DFT results

formula	theory	areal energy density of the interface [J/m²]
Ti3Cu4 contact on Ga2AsP(001)	r2SCAN	-0.31
platinum monobismuthide contact on zinc oxide (000-1)	r2SCAN	1.17